InSiO₃ (No. 162), N substituting for O, in the growth that favours it most by r²SCAN with HSE06 band edges -> defect formation energy at the valence band maximum (q = +1) 2.80 eV, defect formation energy at the valence band maximum (q = 0) 2.70 eV, defect formation energy at the valence band maximum (q = -1) 4.75 eV
AgCu₃F₇ (No. 2) by r2SCAN -> B0 47 GPa